First-principles data

| Formula | Symmetry | Functional | Cell volume V [Å³] | Number of atoms in the cell |
|---|---|---|---|---|
| Cu4Al | P213, #198 | DFT-r2SCAN | 243.8 | 20 |